r²SCAN gives orthorhombic LaYNi3 in Cmcm an average atomic basin volume of lanthanum from Bader analysis of 21.6 Å^3, an average atomic basin volume of yttrium from Bader analysis of 17.0 Å^3 and an average atomic basin volume of nickel from Bader analysis of 19.5 Å^3.

r2SCAN+rVV10 with HSE06 band edges predicts that zinc in an interstitial position in tungstenite (WS2) in P6_3/mmc (remark: further charges may be stable) has an unpaired-electron count n_unp at a net charge of +2 of 0.00, an unpaired-electron count n_unp at a net charge of +1 of 1 and an unpaired-electron count n_unp at a net charge of 0 of 0.00.